According to PBEsol, In6Al4P7NAs2 (Pm, no. 6) (remark: doubtful: the cell and its end members may not have kept one structure) has an E_mix (ref. In3Al2N4As and In3Al2P4As, both R3m) of 60.95 meV per atom.